Computed values

Q: What does r2SCAN+rVV10 give for amorphous Ga28Si20Ge8Se44 (remark: a learned potential made the glass)?
A: The S<sub>vib</sub> at T = 300 K is 4.13 k_B per atom and the ZPE is 34.6 meV per atom.

Task: estimate the r2SCAN+rVV10 result for amorphous 63.2ZnO·33.2SnO<sub>2</sub>·3.6Al<sub>2</sub>O<sub>3</sub> (remark: a learned potential made the glass).
Answer: S<sub>vib</sub> at T = 300 K 2.56 k_B per atom and ZPE 64.2 meV per atom

Task: estimate the r2SCAN+rVV10 result for a-Si<sub>45</sub>N<sub>55</sub> (density 3.016 g/cm³) (remark: a learned potential made the glass).
Answer: S<sub>vib</sub> at T = 300 K 1.23 k_B per atom and ZPE 108 meV per atom

Task: estimate the DFT (r2SCAN) result for amorphous W60Zr26Ta14 (remark: a learned potential made the glass).
Answer: S<sub>vib</sub> at T = 300 K 4.65 k_B per atom and ZPE 25.0 meV per atom

Q: What does r2SCAN+rVV10 give for amorphous 74.2HfO<sub>2</sub>·14.5Nb<sub>2</sub>O<sub>5</sub>·11.3Al<sub>2</sub>O<sub>3</sub> (remark: a learned potential made the glass)?
A: The S<sub>vib</sub> at T = 300 K is 2.24 k_B per atom and the ZPE is 72.6 meV per atom.

Q: What does r2SCAN+rVV10 give for amorphous 68.2SnO<sub>2</sub>·17.6Ga<sub>2</sub>O<sub>3</sub>·14.1WO<sub>3</sub> (remark: a learned potential made the glass)?
A: The S<sub>vib</sub> at T = 300 K is 2.33 k_B per atom and the ZPE is 70.9 meV per atom.

Q: What does r2SCAN+rVV10 give for amorphous Hf55Mg40La5 oxide (remark: a learned potential made the glass)?
A: The S<sub>vib</sub> at T = 300 K is 2.36 k_B per atom and the ZPE is 67.7 meV per atom.

Q: What does DFT (r2SCAN) give for amorphous Fe56Co20Zr13B11 (remark: a learned potential made the glass)?
A: The S<sub>vib</sub> at T = 300 K is 3.40 k_B per atom and the ZPE is 41.2 meV per atom.

Task: estimate the r2SCAN+rVV10 result for a-Si<sub>0.56</sub>Zr<sub>0.24</sub>Al<sub>0.2</sub>O<sub>1.629</sub>N<sub>0.181</sub> (remark: a learned potential made the glass).
Answer: S<sub>vib</sub> at T = 300 K 1.79 k_B per atom and ZPE 93.7 meV per atom

Q: What does r2SCAN+rVV10 give for amorphous 71SiO<sub>2</sub>·25.8Y<sub>2</sub>O<sub>3</sub>·3.2B<sub>2</sub>O<sub>3</sub> (remark: a learned potential made the glass)?
A: The S<sub>vib</sub> at T = 300 K is 2.02 k_B per atom and the ZPE is 89.2 meV per atom.

Task: estimate the r2SCAN+rVV10 result for amorphous Ge31As22S26Se21 (remark: a learned potential made the glass).
Answer: S<sub>vib</sub> at T = 300 K 4.27 k_B per atom and ZPE 33.2 meV per atom

Q: What does DFT (r2SCAN) give for a-Mo<sub>54</sub>B<sub>40</sub>P<sub>6</sub> (remark: a learned potential made the glass)?
A: The S<sub>vib</sub> at T = 300 K is 2.59 k_B per atom and the ZPE is 62.8 meV per atom.

Task: estimate the r2SCAN+rVV10 result for amorphous 79.1ZnO·7In<sub>2</sub>O<sub>3</sub>·13.9WO<sub>3</sub> (remark: a learned potential made the glass).
Answer: S<sub>vib</sub> at T = 300 K 2.80 k_B per atom and ZPE 61.2 meV per atom

Q: What does r2SCAN+rVV10 give for amorphous 45MgO·18.3Al<sub>2</sub>O<sub>3</sub>·36.7SiO<sub>2</sub> (remark: a learned potential made the glass)?
A: The S<sub>vib</sub> at T = 300 K is 1.74 k_B per atom and the ZPE is 90.4 meV per atom.

Task: estimate the r2SCAN+rVV10 result for a-Ge<sub>34</sub>Te<sub>42</sub>Se<sub>24</sub> (remark: a learned potential made the glass).
Answer: S<sub>vib</sub> at T = 300 K 5.30 k_B per atom and ZPE 23.4 meV per atom

Q: What does r2SCAN+rVV10 give for amorphous 33.3Al<sub>2</sub>O<sub>3</sub>·66.7HfO<sub>2</sub> (remark: a learned potential made the glass)?
A: The S<sub>vib</sub> at T = 300 K is 2.03 k_B per atom and the ZPE is 78.4 meV per atom.

Task: estimate the r2SCAN+rVV10 result for amorphous 67.5SiO<sub>2</sub>·25La<sub>2</sub>O<sub>3</sub>·7.5ZrO<sub>2</sub> (remark: a learned potential made the glass).
Answer: S<sub>vib</sub> at T = 300 K 2.27 k_B per atom and ZPE 82.2 meV per atom

Task: estimate the r2SCAN+rVV10 result for amorphous Zr67Hf25Ta8 oxide (remark: a learned potential made the glass).
Answer: S<sub>vib</sub> at T = 300 K 2.33 k_B per atom and ZPE 68.3 meV per atom

Task: estimate the r2SCAN+rVV10 result for amorphous Zr54Hf38Ba8 oxide (remark: a learned potential made the glass).
Answer: S<sub>vib</sub> at T = 300 K 2.44 k_B per atom and ZPE 66.2 meV per atom

Task: estimate the r2SCAN+rVV10 result for a-Si<sub>0.58</sub>Al<sub>0.33</sub>Sr<sub>0.09</sub>O<sub>1.122</sub>N<sub>0.415</sub> (remark: a learned potential made the glass).
Answer: S<sub>vib</sub> at T = 300 K 1.66 k_B per atom and ZPE 98.4 meV per atom

Q: What does DFT (r2SCAN) give for Fe<sub>64</sub>Ni<sub>10</sub>B<sub>26</sub> metallic glass (remark: a learned potential made the glass)?
A: The S<sub>vib</sub> at T = 300 K is 2.83 k_B per atom and the ZPE is 52.6 meV per atom.

Task: estimate the r2SCAN+rVV10 result for amorphous Ti69Nb19Hf12 oxide (remark: a learned potential made the glass).
Answer: S<sub>vib</sub> at T = 300 K 2.14 k_B per atom and ZPE 73.6 meV per atom

Q: What does r2SCAN+rVV10 give for a-Hf<sub>0.62</sub>Y<sub>0.2</sub>Mg<sub>0.18</sub>O<sub>1.047</sub>N<sub>0.449</sub> (remark: a learned potential made the glass)?
A: The S<sub>vib</sub> at T = 300 K is 2.45 k_B per atom and the ZPE is 66.1 meV per atom.

Task: estimate the r2SCAN+rVV10 result for amorphous 45Ga<sub>2</sub>O<sub>3</sub>·21.7In<sub>2</sub>O<sub>3</sub>·33.3ZnO (remark: a learned potential made the glass).
Answer: S<sub>vib</sub> at T = 300 K 2.53 k_B per atom and ZPE 65.8 meV per atom